Simulation summary

With DFT-r2SCAN, we obtain for FeMn<sub>3</sub> (I4/mmm) a Bader partial charge averaged over Mn sites of 0.12 e and a Bader partial charge averaged over Fe sites of -0.36 e.
With DFT-r2SCAN, we obtain for IrCaGe<sub>2</sub> (Immm) a N(E<sub>F</sub>) of 0.51 per eV per atom.
Calculations on Mo<sub>2</sub>Th<sub>2</sub>C<sub>3</sub> (C2/m) with DFT-r2SCAN yield a mass per unit volume of 10.29 g/cm3, a decomposition energy ΔE<sub>d</sub> (compound minus competing phases) of -68 meV/atom, a cohesive energy (E<sub>coh</sub>) of 6.95 eV per atom and a DOS at E<sub>F</sub> of 0.32 per eV per atom.
Calculations on Ga<sub>2</sub>PtIrSr (P4/nmm) with DFT-r2SCAN yield an unscreened plasma energy of the conduction electrons of 4.40 eV, a minimum Drude plasma frequency over polarization directions of 2.86 eV, a lowest plasmon energy of 13.32 eV, a plasmonic quality factor −ε<sub>1</sub>/ε<sub>2</sub> at 633 nm of 0.23, a solar absorptance α<sub>s</sub> (opaque) of 39 % and a daylight transmission at 10 nm thickness of 22 %.
With strained cells' stresses (r²SCAN), we obtain for pseudowollastonite-type SrGeO3 (C2/c) a longitudinal elastic constant c<sub>l</sub> (input to AMSET) of 122 GPa.
With r²SCAN+rVV10, we obtain for La5Au2O2 (Fmmm) an elastic stiffness C11 of 105 GPa, an elastic stiffness C12 of 47.7 GPa, an elastic stiffness C13 of 62.8 GPa, an elastic stiffness C22 of 99.5 GPa, an elastic stiffness C23 of 62.2 GPa and an elastic stiffness C33 of 107 GPa.
Calculations on Ga2Al5 (C2/c) with DFT-r2SCAN yield a ρ × λ (worst axis) of 7.38 ×10⁻¹⁶ Ω m².
With r²SCAN+rVV10, we obtain for Ge(SO4)2 (C2/c) an average on-site IFC (Ge) of 455 N/m, an average on-site IFC (S) of 1202 N/m and an average on-site IFC (O) of 381 N/m.
With DFT-r2SCAN, we obtain for Ni<sub>3</sub>LaGe<sub>3</sub>(105) surface (P4/nmm) (spin-restricted) a surface formation energy of 1.01 J/m².
Calculations on Mo0.75W0.25S2 on ZrSSe with r²SCAN+rVV10 yield a binding energy between the layers of 15.86 meV Å⁻², a d<sub>int</sub> of 3.368 Å and an interfacial dipole step ΔV of -0.042 eV.
Calculations on AuSbTe (C2/m) with r²SCAN+rVV10 yield a mass per unit volume of 8.39 g/cm3, a decomposition energy ΔE<sub>d</sub> (compound minus competing phases) of 209 meV/atom, a cohesive energy (E<sub>coh</sub>) of 2.95 eV per atom and a DOS at E<sub>F</sub> of 0.29 per eV per atom.
With DFT-r2SCAN, we obtain for AuAlS2 (P63/mmc) an ε<sub>s</sub> of 9.7.
Calculations on Ga<sub>2</sub>Bi<sub>5</sub>Y<sub>2</sub>O<sub>11</sub> (Aem2) with DFT-r2SCAN yield a calculated electronic band gap of 0.00 eV.
With DFT-r2SCAN, we obtain for Nb3VMo (C2/m) an elastic stiffness C44 of 58.2 GPa, an elastic stiffness C55 of 76.3 GPa, an elastic stiffness C66 of 63.6 GPa, an elastic stiffness C15 of 13.2 GPa, an elastic stiffness C25 of -22.5 GPa and an elastic stiffness C35 of 6.3 GPa.
With DFT-HSE06, we obtain for Al<sub>2</sub>AgLiSe<sub>4</sub> (I-4) a ΔH<sub>f</sub> of -1.01 eV per atom.
Calculations on MnTi<sub>3</sub>B<sub>4</sub> (Pmmm) with DFT-r2SCAN yield a shortest B–B distance of 1.76 Å, a first-neighbor distance r(Mn–B) of 2.29 Å and a first-neighbor distance r(Ti–B) of 2.34 Å.
Calculations on LaKSiS<sub>4</sub> (P2<sub>1</sub>) with r²SCAN+rVV10 yield a √⟨u²⟩ per Cartesian component for K at 0 K of 0.069 Å, a √⟨u²⟩ per Cartesian component for La at 0 K of 0.040 Å, a √⟨u²⟩ per Cartesian component for Si at 0 K of 0.050 Å and a √⟨u²⟩ per Cartesian component for S at 0 K of 0.057 Å.
Calculations on Al<sub>4</sub>CoSc (Cmcm) with DFT-r2SCAN yield a ρ × λ (worst axis) of 33.2 ×10⁻¹⁶ Ω m².
With DFT-r2SCAN, we obtain for BaPdO3 (P63cm) (remark: signs depend on the cell's orientation) a piezoelectric stress coefficient e<sub>15</sub> of -0.06 C/m², a piezoelectric stress coefficient e<sub>31</sub> of -0.28 C/m² and a piezoelectric stress coefficient e<sub>33</sub> of -0.63 C/m².
With MACE-MPA-0 (machine-learned potential), we obtain for Nb<sub>4</sub>Zr<sub>3</sub>HfN<sub>4</sub> (I4mm) a V/N of 14.3 Å3/atom.
Calculations on MnRh5B2 (Immm) with DFT-r2SCAN yield a Mn 3d projected DOS at the Fermi level (states/eV per Mn atom) of 0.24, a Rh 4d projected DOS at the Fermi level (states/eV per Rh atom) of 0.92 and a B 2p projected DOS at the Fermi level (states/eV per B atom) of 0.11.
With DFT-r2SCAN, we obtain for TlCuPS3 (P21/c) an E above hull of 0.0 meV/atom, a cohesive energy (E<sub>coh</sub>) of 3.48 eV per atom, a mass per unit volume of 4.77 g/cm3 and a formation enthalpy with spin-orbit coupling of -0.412 eV per atom.
With r²SCAN+rVV10 with HSE06 band edges, we obtain for a HfN(100) contact to ML phosphorene (remark: this method failed a lab check: a barrier's change between two contacts, against spectra) an n-type Schottky barrier height of 0.150 eV and a p-type Schottky barrier height of 1.37 eV.
With r²SCAN with HSE06 band edges, we obtain for a Pm-on-Sn substitution (Pm<sub>Sn</sub>) in Sn<sub>2</sub>Be<sub>2</sub>As<sub>3</sub>P (C2) (growth conditions giving the lowest defect formation energy) an energy of formation for net charge +1 with the electron chemical potential at the VBM of 3.46 eV, an energy of formation for net charge 0 with the electron chemical potential at the VBM of 2.94 eV and an energy of formation for net charge -1 with the electron chemical potential at the VBM of 2.97 eV.
Calculations on Ga<sub>2</sub>Mn<sub>3</sub>Dy<sub>3</sub>Si (P-62m) with DFT-r2SCAN (remark: metallic, and in good metals electrons carry most of the heat) yield a B/G ratio of 1.44, a longitudinal sound velocity of 4.45 km s⁻¹, a speed of sound (transverse waves) of 2.67 km s⁻¹, an average sound velocity of 2.96 km s⁻¹, a Θ<sub>D</sub> of 325 K and a minimal lattice thermal conductivity (k<sub>min</sub>) of 0.74 W/(m·K).
With PET-MAD-S 1.6 (machine-learned potential), we obtain for MgCd4Zn3S8 (P3m1) a V/N of 22.8 Å3/atom.
Calculations on C16 FeZr<sub>2</sub> with DFT-r2SCAN yield a μ<sub>0M</sub> of 0.32 T and a spin polarization at E<sub>F</sub> of -29 %.
Calculations on In(101) [I4/mmm] on a ScNiSb(110) [F-43m] substrate with r²SCAN+rVV10 yield a shortest interatomic distance across the interface of 2.53 Å and an interface dipole barrier of 0.120 eV.
Calculations on FeScSi (Pnma) with DFT-r2SCAN yield a ΔH<sub>f</sub> of -0.61 eV per atom.
With DFT-r2SCAN, we obtain for AgGdMg(10-10) surface (P-62m) (13.2 Å slab) (remark: not the ground state) a surface formation energy of 1.12 J/m².
With r²SCAN+rVV10, we obtain for AlBe<sub>2</sub>AgTe<sub>4</sub> (Pmn2<sub>1</sub>) a decomposition energy ΔE<sub>d</sub> (compound minus competing phases) of 33 meV/atom.
Calculations on Hf<sub>3</sub>Sc<sub>5</sub>N<sub>8</sub> (R-3m) with SevenNet-l3i5 (machine-learned potential) yield a ΔH<sub>f</sub> of -1.96 eV per atom.